Within HISS+SOC, K$_3$Mg$_2$BiO$_6$ (C2/m, No. 12) is found to have a unit cell volume of 320.7 Å³, a number of atoms in the cell of 24 and a volume per atom of 13.36 Å³.